Simulation summary

Ba2Sc2(B2O5)(BO3)2 (C2/c) | r²SCAN | centroid of the Ba-projected phonon DOS 94 1/cm | centroid of the Sc-projected phonon DOS 285 1/cm | centroid of the B-projected phonon DOS 894 1/cm | centroid of the O-projected phonon DOS 480 1/cm
Ba(NH3)(BH4)2 (Pnma) | r²SCAN | centroid of the Ba-projected phonon DOS 79 1/cm | centroid of the B-projected phonon DOS 563 1/cm | centroid of the N-projected phonon DOS 488 1/cm | centroid of the H-projected phonon DOS 1392 1/cm
NiHf2S4 (Cm) | r²SCAN | average phonon frequency 218 1/cm | T_D derived from the average phonon frequency 419 K | largest gap in the phonon spectrum 12 1/cm | vibrational energy at 0 K 40.6 meV/atom | specific heat capacity at constant volume c_V (T = 298 K) 0.288 J/(g K)
Ba2Mg3Si4 (C2/m) | r²SCAN | average phonon frequency 197 1/cm | T_D derived from the average phonon frequency 377 K | largest gap in the phonon spectrum 15 1/cm | vibrational energy at 0 K 36.6 meV/atom | specific heat capacity at constant volume c_V (T = 298 K) 0.448 J/(g K)
C16H24Mn2N2O10 (P-1) | r²SCAN+rVV10 | centroid of the N-projected phonon DOS 791 1/cm | centroid of the H-projected phonon DOS 1660 1/cm | centroid of the Mn-projected phonon DOS 200 1/cm | centroid of the C-projected phonon DOS 863 1/cm | centroid of the O-projected phonon DOS 491 1/cm
Li2MnO2 (P-3m1) | r²SCAN+U | centroid of the Li-projected phonon DOS 480 1/cm | centroid of the Mn-projected phonon DOS 179 1/cm | centroid of the O-projected phonon DOS 370 1/cm
BaPtAs (P2_13) | r²SCAN+rVV10 | centroid of the Ba-projected phonon DOS 86 1/cm | centroid of the Pt-projected phonon DOS 93 1/cm | centroid of the As-projected phonon DOS 176 1/cm